First-principles data

Crystal & Space group & System & Functional & Result & experiment \\
\hline
zinc-blende BeS & - & - & DFT (r2SCAN) & lattice parameter along the a axis 4.872 Å & a = 4.862 Å (zinc blende) \\
Sn3PtS5Se3 & Pm & N substituting for S (site 1 of 5), 1 in 10 & r2SCAN+D3(BJ) & lattice parameter along the a axis 6.358 Å; unit cell dimension b 3.679 Å; c-axis lattice parameter 11.73 Å; avg. dopant–NN distance (3 neighbors) 2.226 Å; relative change in volume per atom -1.986 % & - \\
TaNbAsP & Pc & point defect Zr_Ta (site 1 of 2), 1 in 8 & DFT (r2SCAN) & lattice parameter along the a axis 4.811 Å; unit cell dimension b 9.618 Å; c-axis lattice parameter 6.296 Å; avg. dopant–NN distance (6 neighbors) 2.631 Å; relative change in volume per atom 1.043 % & - \\
NbWSe5 & P21/m & +1.6% biaxial strain in the (100) plane & r2SCAN+rVV10 & lattice parameter along the a axis 9.364 Å; unit cell dimension b 3.501 Å; c-axis lattice parameter 10.41 Å; crystallographic density Dx 7.124 g/cc; mean nearest-neighbour (NN) spacing 2.513 Å; shortest W–X distance (X in the first shell) 2.511 Å & - \\
C7H3F2N & P21/m & at 2 GPa & r2SCAN+D3(BJ) & lattice parameter along the a axis 3.498 Å; unit cell dimension b 7.309 Å; c-axis lattice parameter 10.21 Å; crystallographic density Dx 1.770 g/cc; mean nearest-neighbour (NN) spacing 1.195 Å; shortest N–X distance (X in the first shell) 1.156 Å & - \\
La4GeAs2 & I-42d & point defect Pb_Ge, 1 in 4 & DFT (r2SCAN) & lattice parameter along the a axis 9.358 Å; c-axis lattice parameter 9.275 Å; avg. dopant–NN distance (8 neighbors) 3.334 Å; relative change in volume per atom 1.595 % & - \\
Sc3O & P6322 & +1% biaxial strain in the (0001) plane & DFT (r2SCAN) & lattice parameter along the a axis 5.706 Å; c-axis lattice parameter 5.187 Å; crystallographic density Dx 3.426 g/cc; mean nearest-neighbour (NN) spacing 2.259 Å; shortest O–X distance (X in the first shell) 2.259 Å; maximum distance from O to its first-shell neighbors 2.259 Å & - \\
Cs3Ag2I & P4/mmm & - & DFT (r2SCAN) & lattice parameter along the a axis 4.518 Å; c-axis lattice parameter 13.51 Å; crystallographic density Dx 4.465 g/cc; mean nearest-neighbour (NN) spacing 3.891 Å; mean nearest-neighbour (NN) distance of silver for a coordination number of 14 4.149 Å & - \\
TiNbPdZn & P4mm & - & DFT (r2SCAN) & lattice parameter along the a axis 2.825 Å; c-axis lattice parameter 7.912 Å; crystallographic density Dx 8.222 g/cc; mean nearest-neighbour (NN) spacing 2.722 Å; smallest interatomic separation 2.654 Å & - \\
K4Cd4As2BiSb & I4mm & - & hybrid DFT (HSE06) & lattice parameter along the a axis 6.677 Å; c-axis lattice parameter 16.44 Å; crystallographic density Dx 4.922 g/cc; mean nearest-neighbour (NN) spacing 3.096 Å; shortest K–X distance (X in the first shell) 3.513 Å; maximum distance from K to its first-shell neighbors 3.815 Å & - \\
ScSb & P63/mmc & - & DFT (r2SCAN) & lattice parameter along the a axis 4.156 Å; c-axis lattice parameter 6.947 Å; crystallographic density Dx 5.329 g/cc; mean nearest-neighbour (NN) spacing 2.962 Å; shortest Sc–X distance (X in the first shell) 2.962 Å; maximum distance from Sc to its first-shell neighbors 2.962 Å & - \\
Ta5Mn4Fe & P4/mmm & at 16 GPa & DFT (r2SCAN) & lattice parameter along the a axis 2.994 Å; c-axis lattice parameter 14.92 Å; crystallographic density Dx 14.65 g/cc; mean nearest-neighbour (NN) spacing 2.586 Å; mean Fe-site bond distance (CN = 8) 2.592 Å & - \\
monoclinic MoO2 & - & - & DFT (r2SCAN) & lattice parameter along the a axis 5.537 Å; unit cell dimension b 4.873 Å; c-axis lattice parameter 5.637 Å; lattice angle β 120.24 ° & a = 4.86, c = 2.79 Å (distorted rutile, rutile-type subcell of distorted structure, on the paper's own axes) \\
Zr2SSe2Te & Cm & -0.5% uniaxial strain along [010] & r2SCAN+D3(BJ) & lattice parameter along the a axis 14.38 Å; unit cell dimension b 3.782 Å; c-axis lattice parameter 6.589 Å; crystallographic density Dx 5.207 g/cc; mean nearest-neighbour (NN) spacing 2.657 Å; shortest Zr–X distance (X in the first shell) 2.560 Å & - \\
ordered NbMo2.5W2.5 & P2/c & - & DFT (r2SCAN) & lattice parameter along the a axis 6.353 Å; unit cell dimension b 6.366 Å; c-axis lattice parameter 10.07 Å; crystallographic density Dx 13.63 g/cc; mean nearest-neighbour (NN) spacing 2.732 Å; lattice angle β of the conventional cell 108.5 ° & - \\
α-YC2 & - & point defect Cl_C, 1 in 16 & DFT (r2SCAN) & lattice parameter along the a axis 3.740 Å; c-axis lattice parameter 6.244 Å; average distance from the dopant site to its nearest neighbor 1.867 Å; relative change in volume per atom 4.450 % & - \\
Zr2Ga & I4/mcm & - & BEEF-vdW & lattice parameter along the a axis 6.730 Å; c-axis lattice parameter 5.452 Å & a = 6.712, c = 5.443 Å (CuAl2 type) \\
ZnMn2O4 & I41/amd & - & r2SCAN+U & lattice parameter along the a axis 5.721 Å; c-axis lattice parameter 9.265 Å & a = 5.722, c = 9.236 Å (hausmannite type, tetragonal, body-centred tetragonal cell) \\
HgGeSe & P21/m & - & DFT (PBEsol) & lattice parameter along the a axis 3.953 Å; unit cell dimension b 3.952 Å; c-axis lattice parameter 8.935 Å; crystallographic density Dx 8.380 g/cc; mean nearest-neighbour (NN) spacing 2.676 Å; lattice angle β of the conventional cell 90.19 ° & - \\
Heusler FeNi2Ga & - & spins parallel & DFT (PBEsol) & lattice parameter along the a axis 5.670 Å; crystallographic density Dx 8.854 g/cc; mean nearest-neighbour (NN) spacing 2.455 Å & FeNi2Ga (Heusler, cubic parent phase, Fm-3m): a = 5.74 Å (298 K) \\
purple plague (AuAl2) & - & point defect Ag_Al, 1 in 32 & DFT (r2SCAN) & lattice parameter along the a axis 6.020 Å; avg. dopant–NN distance (4 neighbors) 2.747 Å; relative change in volume per atom 0.485 % & - \\
MnRh4AuGa2 & P4/mmm & Al substituting for Ga (next to 4 Au and 8 Rh), 1 in 8 & DFT (PBEsol) & lattice parameter along the a axis 4.000 Å; c-axis lattice parameter 6.908 Å; avg. dopant–NN distance (12 neighbors) 2.757 Å; relative change in volume per atom -0.079 % & - \\
HfCrPt6 & P4/mmm & point defect Y_Hf, 1 in 4 & DFT (PBEsol) & lattice parameter along the a axis 3.939 Å; c-axis lattice parameter 7.877 Å; avg. dopant–NN distance (12 neighbors) 2.847 Å; relative change in volume per atom 0.669 % & - \\
SrMgLaIn & P4mm & - & DFT (r2SCAN) & lattice parameter along the a axis 4.047 Å; c-axis lattice parameter 8.106 Å; crystallographic density Dx 4.574 g/cc; mean nearest-neighbour (NN) spacing 3.454 Å; smallest interatomic separation 3.398 Å & - \\
Ge11Si5 & R3m & Al substituting for Ge (site 8 of 11), 9.09% Al & DFT (r2SCAN) & lattice parameter along the a axis 3.954 Å; c-axis lattice parameter 78.25 Å; avg. dopant–NN distance (4 neighbors) 2.475 Å; relative change in volume per atom 0.992 % & - \\
TaMn2Si & Fm-3m & point defect Ge_Si, 1 in 8 & DFT (PBEsol) & lattice parameter along the a axis 5.818 Å; avg. dopant–NN distance (8 neighbors) 2.542 Å; relative change in volume per atom 0.488 % & - \\
Ti3CN2 & I4/mmm & - & DFT (r2SCAN) & lattice parameter along the a axis 3.013 Å; c-axis lattice parameter 12.86 Å; crystallographic density Dx 5.224 g/cc; mean nearest-neighbour (NN) spacing 2.119 Å & - \\
Co2VGa & Fm-3m & - & optB86b-vdW & lattice parameter along the a axis 5.720 Å & a = 5.779 Å (Heusler) \\
3R-GaSe & - & point defect Au_Se (site 2 of 2), 1 in 14 & r2SCAN+D3(BJ) & lattice parameter along the a axis 3.761 Å; c-axis lattice parameter 23.43 Å; avg. dopant–NN distance (3 neighbors) 2.526 Å; relative change in volume per atom -2.499 % & - \\
BaI2O6 & C2/c & - & DFT (r2SCAN) & lattice parameter along the a axis 12.56 Å; unit cell dimension b 7.989 Å; c-axis lattice parameter 8.538 Å & - \\
HfRu2Ge & Fm-3m & Sb substituting for Ge, 1 in 8 & DFT (r2SCAN) & lattice parameter along the a axis 6.242 Å; avg. dopant–NN distance (8 neighbors) 2.728 Å; relative change in volume per atom 1.289 % & - \\
InGa4Al2P7 & R3m & - & DFT (r2SCAN) & lattice parameter along the a axis 3.902 Å; c-axis lattice parameter 67.09 Å; crystallographic density Dx 3.743 g/cc; mean nearest-neighbour (NN) spacing 2.371 Å & - \\